DFT results

[r2SCAN] tetragonal La12Fe3In2 in I4/mmm: total magnetic moment per atom = 0.0 μ_B/atom
[r2SCAN+rVV10] orthorhombic ordered K0.5Li0.5CeSe2 in Cmcm: E_f = -2.0 eV atom⁻¹
[r2SCAN] film of GdSi2 on Si(001), with La segregation: energy per unit interface area = 0.34 J/m2
[r2SCAN with HSE06 band edges] tetragonal Cu3PSe4 in I-42m, magnesium dopant on a copper site (Mg_Cu), Wyckoff position 2a (0, 0, 0) (remark: further charges may be stable): (+/0) level relative to the valence band maximum = 0.93 eV, (+/0) level's depth below the conduction band minimum = 0.02 eV
[r2SCAN with HSE06 band edges] Rh2O3(II)-type Al2O3, dysprosium dopant on an aluminum site (Dy_Al), growth conditions most conducive to defect formation: formation energy (charge 0, Fermi level at VBM) = 3.01 eV
[PET-OMat-S (machine-learned potential)] tetragonal AuAg2In2 in I4mm: E_f = -0.1 eV atom⁻¹
[r2SCAN+SOC] orthorhombic LiPbCrO4 in Imma: orbital moment μL of Cr for spins parallel to the a axis = -0.028 μ_B
[optB88-vdW] Na2MnSnSTe3 in Cm (remark: doubtful: it includes the strain energy of another functional's geometry): E_f = -0.5 eV atom⁻¹
[MACE-MPA-0 (machine-learned potential)] orthorhombic In3B2PAs4 in Imm2: lowest zone-centre optic mode frequency (negative when imaginary) = 25.44 1/cm
[r2SCAN+rVV10] Fr2VAs2 in Ibam: abs(m_spin) on V (SOC) = 1.36 μ_B, abs(m_spin) on As (SOC) = 0.15 μ_B
[PBEsol] monoclinic ordered RbAu3Se1.5S0.5 in Cm: lowest zone-centre optic mode frequency (negative when imaginary) = 21.72 1/cm, relative permittivity εr (electronic contribution, averaged over directions) = 7.276, long-wavelength index of refraction (isotropic average) = 2.697
[r2SCAN+rVV10] Gd3BiO3(001) covered by SrY2O4(100): work of interfacial separation = 1.15 J/m2, shortest film–substrate distance = 2.27 Å, potential step due to the interface dipole = -1.68 eV
[r2SCAN] hexagonal NbNiCu in P6/mmm: intraband plasma frequency = 5.12 eV, Fermi-surface rms average of vF = 4.11 ×10⁵ m/s, ρ0λ product = 8.44 ×10⁻¹⁶ Ω m², min. plasma freq. = 4.86 eV, ħω_p (max) = 5.62 eV, ρλ along the most favorable axis = 7.90 ×10⁻¹⁶ Ω m²
[r2SCANh] AlVO3 in R3c: average volume per atom = 9 A^3/atom
[r2SCAN+rVV10] monoclinic InSbSe4 in P2/m: stiffness matrix element C46 = 1.0 GPa
[r2SCAN] CaPbTi2O6 in Amm2: a-axis hole effective mass = 1.2 m_e, mh* (∥ c) = 1.2 m_e, hole effective mass along b = 1.5 m_e